| compound | symmetry | case | theory | remark | result |
|---|---|---|---|---|---|
| Ba$_5$Pb$_3$ | I4/mcm | - | r2SCAN meta-GGA | - | unscreened plasma frequency 0.91 eV; v$_F$,rms 2.65 ×10⁵ m/s; product of electrical resistivity ρ and carrier mean free path λ 167 ×10⁻¹⁶ Ω m²; minimum unscreened plasma frequency 0.68 eV; maximum Drude plasma frequency 1.00 eV; product of bulk resistivity and mean free path (ρ$_{0λ}$) along the optimal axis 137 ×10⁻¹⁶ Ω m² |
| CuAlGeSe$_4$ | I$\bar{4}$ | - | r2SCAN meta-GGA | signs depend on the cell's orientation | piezoelectric constant e$_{14}$ 0.05 C/m2; piezoelectric constant e$_{15}$ 0.05 C/m2; piezoelectric constant e$_{31}$ 0.02 C/m2; piezoelectric constant e$_{36}$ 0.09 C/m2 |
| Ti$_2$Co$_2$SiGe | Pmc2$_1$ | 4/4 SL | optPBE-vdW | doubtful: it includes the strain energy of another functional's geometry | E$_f$ -0.67 eV atom⁻¹ |
| AgPd | P4/nmm | 2/2 SL | r²SCAN+rVV10 | - | DOS within ~0.4 eV of E$_F$ 0.663 states/eV per atom; directionally averaged bare plasma frequency 6.415 eV; intraband plasma energy for polarisation parallel to the basal plane 6.554 eV; ħω_p,c 6.129 eV; direction-averaged ρλ 9.443 10⁻¹⁶ Ω m²; in-plane ρ$_0$ × λ (⊥ c) 8.514 10⁻¹⁶ Ω m² |
| Ag$_5$F$_6$ | C2/m | - | r2SCAN meta-GGA | - | unscreened free-carrier plasma energy ħω_p 1.72 eV; lowest unscreened intraband plasma energy over electric-field directions 0.25 eV; lowest plasmon energy 1.64 eV; width of the transparent window on the high-energy side of the plasmon 0.00 eV; opaque-surface solar absorptance α$_{sol}$ 76 %; visible light transmittance of a 10 nm film 94 % |
| Ge(111) contacted by WIr$_3$ | - | - | r²SCAN with HSE06 band edges | this method failed its lab check | Schottky barrier to the conduction band 0.78 eV; Schottky barrier to the valence band -0.13 eV |
| Ti5NbBi2 | P-4m2 | (001) surface, ending in half a plane of Ti over Bi | r2SCAN meta-GGA | - | outward shift δz of outer Ti atoms with respect to mid-slab -0.22 angstrom |
| ZnMnO$_2$ | Pna2$_1$ | - | r²SCAN+U | - | DOS effective mass m$_d$* of the conduction band 0.28 m_0; effective density of states in the conduction band at 300 K 3.8e+18 per cm³; spacing of the two lowest conduction bands in the spin channel of the CBM 3.47 eV; hole effective mass 3.1 m_0; effective hole mass for density of states calculations 6.4 m_0; N$_v$ at 300 K 4.1e+20 per cm³ |